DFT results

When monoclinic AlGa2Sr2 (C2/m, no. 12) is calculated with DFT-r2SCAN, the 4d-projected local density of states at the Fermi level per eV per strontium atom is 0.41, the 4s-projected local density of states at the Fermi level per eV per gallium atom is 0.026, the 4p-projected local density of states at the Fermi level per eV per gallium atom is 0.59 and the 3p-projected local density of states at the Fermi level per eV per aluminum atom is 0.20. We ran r²SCAN+rVV10 on wurtzite AlSb (P63mc) (at 600 K) and found that its 50% thermal conductivity accumulation frequency is 55 cm^-1 and its 90% thermal conductivity accumulation frequency is 100 cm^-1.